tetragonal CdMoTeO6 (space group P-42_1m), Te-on-Mo antisite defect; r2SCAN+rVV10 with HSE06 band edges; emission linewidth at 300 K for hole capture by the -2 charge state 0.45 eV